Task: estimate the DFT (r2SCAN) result for SnPtNb$_{6}$ in Pm$\bar{3}$.
Answer: density 10.1 g/cm³

Task: estimate the DFT (PBEsol) result for HfSiO$_{4}$ in F$\bar{4}$3m (uniaxially strained by -2.4% along [110]).
Answer: mean electronic relative permittivity 2.258 and long-wavelength refractive index (mean over directions) 1.503
Experimentally, unstrained HfSiO4 (phase not stated) has an electronic permittivity of 3.8.

Task: estimate the DFT (r2SCAN) result for Ni(1 0 0) surface.
Answer: work function 4.96 eV
As measured, it has a work function of 5.22 eV (fcc, single crystal, (100) face, photoemission).

Q: What does hybrid DFT (HSE06) give for AmOBr3 in C2/m?
A: The theoretical gap of one spin is 4.55 eV.

Task: estimate the DFT (r2SCAN) result for CoTi$_{2}$Si$_{2}$ in C2/m.
Answer: bulk modulus 167 GPa

Task: estimate the derived from r2SCAN and from the RPA on formation and cohesion (on r2SCAN's orbitals) result for Sc4ZnS2 in Cmcm.
Answer: excess of the RPA's formation energy over the functional's 0.068 eV per atom

Q: What does DFT (r2SCAN) give for Dy$_{2}$SnS$_{5}$ in Pbam (T/K = 300)?
A: The cubic forces at classical thermal displacements percent of harmonic is 17, the four phonon percent of heat carrying phonons scattering is 5 and the tunnelling percent of conductivity is 6.

Q: What does r2SCAN+rVV10 give for SnLa$_{5}$Te$_{4}$ in I4/m?
A: The states at the Fermi level is 0.54 per eV per atom.

Task: estimate the PBE0 result for Cd$_{2}$MgS$_{2}$Se in I$\bar{4}$m2.
Answer: theoretical smallest direct gap 3.030 eV

Task: estimate the DFT (r2SCAN) result for Sb replacing Ge or Si at the interface between Si$_{0.75}$Ge$_{0.25}$ and the Si(001) substrate (incorporated dose: 0.84x10^14 at/cm2) (remark: the alloy is an ordered stand-in).
Answer: segregation energy (from the interior of Si) -0.03 eV and segregation energy (from the interior of Si0.75Ge0.25) 0.01 eV

Q: What does hybrid DFT (HSE06) give for CrGaO$_{3}$ in C2/c?
A: The theoretical least direct gap is 4.76 eV and the theoretical band gap with spin-orbit coupling is 4.66 eV.

Task: estimate the vdW-DF result for NiRuV in P$\bar{6}$m2.
Answer: density of states within about 0.2 eV of the Fermi level 1.148 states/eV per atom and mean Fermi velocity 2.587 10⁵ m/s

Q: What does DFT (r2SCAN) give for Zn$_{5}$CuZr in P4/mmm?
A: The shear modulus is 55.7 GPa, the Young's modulus is 142 GPa, the Poisson ratio is 0.27, the density is 7.24 g/cm³, the hydrostatic bulk modulus is 104 GPa and the universal anisotropy index is 0.90.

Q: What does r2SCAN+rVV10 give for amorphous Si$_{0.88}$Al$_{0.12}$O$_{1.94}$ (remark: a learned potential made the glass; the cells have voids)?
A: The density is 2.31 g/cm³.

Q: What does a dielectric-dependent hybrid + spin-orbit coupling give for the junction between LaScO$_{3}$ and BaSn$_{0.75}$Ti$_{0.25}$O$_{3}$ on LaScO$_{3}$(001)?
A: The hole barrier from the first layer into the second is 0.235 eV, the theoretical first layer's gap is 6.168 eV and the theoretical second layer's gap is 4.485 eV.

Q: What does r2SCAN with HSE06 band edges give for a $\mathrm{N_{S}}$ center in ScAgBaS$_{3}$ in Pnma (4c site at fractional coordinates (0.41, 0.25, 0.07), growth optimized for forming this defect)?
A: The formation energy with Fermi level in mid gap is 2.66 eV.

Task: estimate the DFT (r2SCAN) result for AuCuBa$_{2}$O$_{4}$ in P4/mmm.
Answer: net moment 0.08 μB per atom

Q: What does r2SCAN+U give for CoCd$_{2}$PbF$_{8}$ in P2/m?
A: The energy above hull is 53 meV/atom, the density is 6.65 g/cm³ and the formation energy with spin-orbit coupling is -2.402 eV/atom.

Task: estimate the r2SCAN shifted to the HSE06 gap result for K2NiF4-type Ca$_{2}$SiO$_{4}$.
Answer: refractive index at long wavelengths 1.81, electronic permittivity 3.29, refractive index at 589 nm 1.83, birefringence at long wavelengths 0.012, birefringence at 589 nm 0.013 and Abbe number 62
In the lab, Ca2SiO4 (larnite, P21/c) shows a size of the birefringence of 0.023 (at 589 nm). In the lab, Ca2SiO4 (β (larnite), P21/c) shows a refractive index of 1.715 (at 589 nm).

Q: What does DFT (r2SCAN) give for a neutral $\mathrm{Pd_{Ag}}$ center in AgPdZr$_{4}$ in P4/mmm (simulation box of 24 atoms)?
A: The largest shift of a host atom is 0.038 Å.

Task: estimate the DFT (r2SCAN) result for FeYB$_{2}$ in Pnma.
Answer: states at the Fermi level per eV per atom of its element (Y 4d) 0.20, states at the Fermi level per eV per atom of its element (Fe 3d) 0.63 and states at the Fermi level per eV per atom of its element (B 2p) 0.099

Q: What does r2SCAN+U give for CrRhSbO6 in P42nm?
A: The magnetisation is 0.24 T.

Task: estimate the DFT (PBEsol) result for Ga$_{2}$Rh$_{4}$CrMg in P4/mmm.
Answer: bulk modulus 197 GPa

Q: What does hybrid DFT (HSE06) give for a $\mathrm{v_{Br}}$ center in Pb$_{2}$BO$_{3}$Br in P321?
A: The transition level above valence band (+1/0) is 3.54 eV, the transition level below conduction band (+1/0) is 0.74 eV, the transition level above valence band (0/-1) is 3.82 eV and the transition level below conduction band (0/-1) is 0.47 eV.

Task: estimate the r2SCAN+rVV10 shifted to the HSE06 gap result for CdUO$_{8}$Te$_{2}$ in C2/m.
Answer: onset of direct absorption at 1 per μm 4.28 eV, theoretical onset above band gap 0.46 eV, onset of direct absorption at 10 per μm 4.72 eV, direct absorption at 589 nm 0.00 per μm and efficiency of an ideal solar cell 0.5 μm thick by direct absorption 0.0 %

Task: estimate the hybrid DFT (HSE06) result for NiLa$_{2}$Ba$_{2}$Te$_{2}$O$_{12}$(01$\bar{1}$2) surface in R$\bar{3}$ (outermost layer LaO, subsurface O, from the bulk band edges).
Answer: surface ionization energy 6.25 eV

Q: What does DFT (r2SCAN) give for PtMoTi$_{2}$ in P4/mmm?
A: The quadrupole coupling size (Mo) is 3.80 MHz and the highest NQR line (Mo) is 1.14 MHz.

Task: estimate the DFT (r2SCAN) result for a dilute P solute in EuCdPb in P63mc (remark: it replaces Pb).
Answer: heat of solution at saturation 1.20 eV and change of volume -14.7 Å³ per solute atom

Q: What does LDA+SOC give for 6H-ZnS?
A: The theoretical smallest direct gap is 1.969 eV.
When it is measured, the band gap is 3.84 eV (6H).

Task: estimate the DFT (r2SCAN) result for YNi4B in P6/mmm.
Answer: highest phonon energy 78 meV

Q: What does r2SCAN+U give for VZnP$_{2}$O$_{7}$ in P$\bar{1}$?
A: The energy above hull is 48 meV/atom and the density is 3.94 g/cm³.

Q: What does r2SCAN+rVV10 give for amorphous hafnium silicon aluminum oxynitride (Hf$_{0.54}$Si$_{0.25}$Al$_{0.21}$O$_{1.153}$N$_{0.494}$) (remark: a learned potential made the glass)?
A: The harmonic heat capacity (500 K) is 0.417 J/(g K) and the harmonic heat capacity (600 K) is 0.436 J/(g K).